Calculated properties

Li2MoBr6 in R-3 by r²SCAN+U+rVV10 → heat of formation -1.1 eV per atom
LiCrGe2O6 in P21/c by rVV10 → heat of formation -1.9 eV per atom